Computed values

[r2SCAN with HSE06 band edges] Al4Y2Sr6O15 [C2], Dy substituting for Y (Dy_{Y}), optimal growth conditions for forming the defect: E_f(q = 0, EF = E_VBM) = -0.07 eV
[PBEsol, with HSE06's band energies] Ba2SnSe2S2 [Ama2]: momentum relaxation time τm for holes = 9 fs, μh (best axis, full matrix elements) = 19 cm² V⁻¹ s⁻¹, thermopower magnitude at a hole density of 10¹⁸ cm⁻³ from the same model = 510 uV/K, density of states effective mass m*d of holes from HSE06 bands = 1.09 mₑ, electron weighted mobility μw (mobility × DOS mass^(3/2)) = 12 cm² V⁻¹ s⁻¹, hole weighted mobility μw (mobility × DOS mass^(3/2)) = 16 cm² V⁻¹ s⁻¹